Calculated properties

r²SCAN+rVV10 with HSE06 band edges run on Mo0.5W0.5Te2/PtSeS vdW heterojunction finished: conduction band step from PtSeS to Mo0.5W0.5Te2 = 0.821 eV
r²SCAN+rVV10 with HSE06 band edges run on Mo0.25W0.75S2/HfSSe vdW heterojunction finished: conduction band step from HfSSe to Mo0.25W0.75S2 = 0.859 eV